Computed values

According to PBE+D4, rock-salt BrNa (at 4 GPa) has a theoretical band gap of 4.57 eV. As measured, BrNa (rock-salt, Fm-3m) at ambient pressure has a band gap of 7.5 eV (approximate).
According to DFT (PBEsol), GaAl2N3 [I4/mmm] (-2.25% biaxial strain in the (100) plane) (remark: doubtful) has a mean electron mass of 0.36 electron masses.
At the LDA (VWN) level, C2Hf3N(001) [I4/mmm] (20.6 Å film) (remark: doubtful: it includes the strain energy of another functional's geometry) shows a surface energy of 2.15 J/m².
At the DFT (PBEsol) level, N2TaWZr2 [P4mm] shows a lowest optical phonon at the zone centre (negative if imaginary) of 65.97 cm⁻¹.
According to r2SCAN meta-GGA, PbPt4Sb7 [R3] has a net moment of 0.00 μB per atom.
At the DFT (PBE) level, ErTl3 [Pm-3m] shows a density of 12.00 g/cm³, an energy above competing phases of -10 meV/atom and a states at Fermi level of 0.52 per eV per atom.
According to r2SCAN+U, Cl4IMnW [C2] has a largest atomic moment of 4.36 μB, a magnetisation of 0.00 T and a lead of parallel spins over the best other order of -181 meV per magnetic atom.
At the DFT (PBEsol) level, FH3Na4 [Pm-3m] shows a static permittivity of 8.0.